Computed values

AgCd2AlO4 in I-42m, Li on Cd's site
functional: r2SCAN with HSE06 band edges
remark: further charges may be stable
trap level Et − Ev (0/-): 0.86 eV
trap depth Ec − Et (0/-): 0.50 eV

sinoite (disilicon dinitride oxide), substitutional Ta impurity at the Si site
functional: r2SCAN with HSE06 band edges
zero-phonon energy for hole capture at a centre of charge 0: 3.85 eV
lattice reorganization energy λ (h⁺ capture, initial q = 0): 1.03 eV
⟨ħω⟩ (h⁺ capture, initial q = 0): 96 meV
lower limit of the Huang-Rhys parameter for hole capture at q = 0: 10.6
classical activation barrier to radiationless hole capture at a centre of charge 0: 1.94 eV
free-to-bound emission peak (radiative hole capture, initial q = 0): 2.82 eV

cubic PtCuAl2 in Fm-3m
functional: r2SCAN
DOS at EF: 0.21 per eV per atom

orthorhombic Cu2ZnAl2 in Pmmn
functional: r2SCAN
compression modulus: 115 GPa

triclinic LuPd3Au in P1, P1 order with 44% unlike pairs
functional: PBEsol
near-Fermi-level density of states (DOS, window half-width ≈ 0.4 eV): 0.538 states/eV per atom
relative energy E_rel (reference: Cm ordering): 5.392 meV per atom

rhombohedral Mg4TeSe3 in R3m, substitutional F impurity at the Se site, site 3a at 0 0 0.81, in the growth that favours it most
functional: r2SCAN+rVV10 with HSE06 band edges
midgap formation energy: 1.47 eV

Fr2LiSmI6 in Fm-3m
functional: r2SCAN+rVV10
formation energy from the elements: -1.66 eV per atom

orthorhombic MgHg2Se2S in Cmc21
functional: r2SCAN+rVV10 and r2SCAN
largest squared electromechanical coupling factor for thickness-shear vibration: 5.6 %
maximum effective transverse piezoelectric coefficient e31,f: 0.50 C/m²
maximum thin-film energy harvesting figure of merit: 2.0 GPa